Calculated properties

crystal & symmetry & theory & remark & total spin moment per formula unit [μB] \\
\hline
K2Na4Co2O5 & P42/mnm & r2SCAN+rVV10 & - & 0.00 \\
orthorhombic La$_2$TiO$_5$ & - & r2SCAN & - & 0.00 \\
tetragonal Ba$_4$CuO$_6$ & #139 & r2SCAN & - & 0.00 \\
orthorhombic ReMoAu$_{10}$ & #44 & WC & another spin order may be lower & 1.67 \\